DFT results

crystal, space group, functional, Cu d-band centre (occupied states only) [eV]
RhPdCu2, Fm-3m, DFT (r2SCAN), -2.48